Calculated properties

formula & space group & method & Cv (T = 50 K) [J/(mol K)] & Cv (T = 100 K) [J/(mol K)] & Cv (T = 200 K) [J/(mol K)] & Cv (T = 298 K) [J/(mol K)] & Cv (T = 600 K) [J/(mol K)] & Cv (T = 1000 K) [J/(mol K)] & expt. \\
\hline
brannerite-type CdO6V2 & C2/m & r2SCAN & 26.1 & 70.2 & 131.4 & 165.6 & 204.3 & 216.9 & - \\
Ba(OH)2·H2O & Pmc21 & r2SCAN+rVV10 & 24.8 & 57.6 & 93.6 & 114.4 & 144.8 & 163.2 & - \\
BaS4SiSr & P21/m & r2SCAN+rVV10 & 51.8 & 98.7 & 139.3 & 155.4 & 168.7 & 172.2 & - \\
La4MnOS6 & P63mc & r2SCAN & 85 & 179 & 254 & 277 & 294 & 298 & - \\
Al3Fe & P42/mnm & r2SCAN & 9.2 & 35.6 & 71.2 & 84.8 & 95.6 & 98.4 & - \\
orthorhombic CuO2Sr & - & r2SCAN & 15.2 & 41.2 & 71.2 & 84.0 & 95.2 & 98.0 & - \\
VPd2 & Immm & r2SCAN & 18.6 & 47.4 & 66.0 & 70.8 & 73.8 & 74.4 & - \\
ramsdellite O2Ti & - & r2SCAN & 5.1 & 18.0 & 41.7 & 54.9 & 68.4 & 72.3 & O2Ti (rutile, P42/mnm): heat capacity = 55.02 J/(mol K) (298 K) \\
AuBaLaSe3 & Cmcm & r2SCAN+rVV10 & 77.4 & 121.2 & 141.6 & 145.8 & 148.8 & 149.4 & - \\
Ba3Mn2O6 & I4/mmm & r2SCAN+U & 47 & 121 & 208 & 240 & 265 & 271 & - \\
O6SrTeV & P312 & r2SCAN & 29.7 & 70.2 & 131.4 & 167.4 & 206.1 & 217.8 & - \\
AgAs3Sn2 & Cc & r2SCAN+rVV10 & 59.4 & 105.0 & 135.0 & 142.8 & 148.2 & 148.8 & - \\
LuBiO3 & R3c & r2SCAN & 27.5 & 55.0 & 89.5 & 105.0 & 119.0 & 122.5 & - \\
AgBiK2 & Cmcm & r2SCAN+rVV10 & 62.4 & 86.8 & 96.0 & 98.0 & 99.2 & 99.6 & - \\
MnNa6O4 & P63mc & r2SCAN+U & 44 & 125 & 211 & 241 & 265 & 271 & - \\
CsC4O2N2H3S & C2/m & r2SCAN & 52 & 83 & 121 & 155 & 228 & 272 & - \\
Ca3SSe2 & P-3m1 & r2SCAN+rVV10 & 36.0 & 92.4 & 130.8 & 141.0 & 147.6 & 148.8 & - \\
CuLa2S5Ti & Cmc21 & r2SCAN & 53.1 & 125.1 & 188.1 & 206.1 & 219.6 & 223.2 & - \\
Cs2UO2Cl4 & C2/m & r2SCAN+rVV10 & 99.0 & 153.9 & 190.8 & 203.4 & 216.9 & 221.4 & - \\
Er3NdS6 & P21/m & r2SCAN & 66 & 144 & 211 & 231 & 245 & 248 & - \\
Zn8Se7S & F-43m & r2SCAN & 126 & 258 & 352 & 376 & 394 & 397 & - \\
C2H8Br3CuNO & P-1 & r2SCAN+rVV10 & 75 & 125 & 165 & 192 & 259 & 312 & - \\
B8O & Pm & r2SCAN & 0.9 & 9.0 & 47.7 & 92.7 & 171.9 & 202.5 & - \\
C8H14O12Sr2 & P21/c & r2SCAN+rVV10 & 83 & 194 & 324 & 418 & 605 & 724 & - \\